DFT results

When AgPd4Te8 [F-43m] is calculated with r2SCAN+rVV10, the mean Bader basin volume (Ag) is 24.8 Å³, the mean Bader basin volume (Pd) is 17.9 Å³ and the mean Bader basin volume (Te) is 32.6 Å³.